Calculated properties

LiZrSe2 (#194) by r²SCAN => computed band gap 0.41 eV
K6InSb3 (P1) by r²SCAN+rVV10 => volume 40.1 Å³/atom